{"formula": "Cu₂LuBaGe₂", "sg": "P3̄m1, trigonal", "xc": "PET-OMat-S (machine-learned potential)", "cell volume V [Å³]": 131.2, "number of formula units Z": 1}
{"formula": "NiFe₃Mn", "sg": "I4mm, tetragonal", "xc": "MEAM (force field)", "unit cell volume [Å³]": 117.8, "number of formula units Z": 2, "volume per atom [Å³]": 11.78}
{"formula": "AuCoNi₂Se₈", "sg": "C2/m, monoclinic", "xc": "PET-OMat-S (machine-learned potential)", "unit-cell volume (Z = 2) [Å³]": 463.7}
{"formula": "IrCs₂ClBr₅", "sg": "I4mm, tetragonal", "xc": "PBEsol", "conventional cell volume [Å³]": 576.3, "number of atoms in the cell": 18}
{"formula": "CuSrGe₂", "sg": "R3̄m, rhombohedral", "xc": "MACE-MPA-0 (machine-learned potential)", "cell volume (hexagonal axes) [Å³]": 258.3, "number of formula units Z": 3, "volume per atom [Å³]": 21.52}
{"formula": "Zn₄CaO₅", "sg": "Cmc2₁, orthorhombic", "xc": "r2SCAN+rVV10", "cell volume [Å³]": 505.2, "number of atoms in the cell": 40, "volume per atom [Å³]": 12.63}
{"formula": "Al₅Ir₆Si", "sg": "Cmmm, orthorhombic", "xc": "SevenNet-l3i5 (machine-learned potential)", "unit cell volume (24 atoms) [Å³]": 328.9}
{"formula": "PdKCsO₂", "sg": "C2/m, monoclinic", "xc": "MACE-MPA-0 (machine-learned potential)", "cell volume (Z = 4) [Å³]": 407.4, "volume per atom [Å³]": 20.37}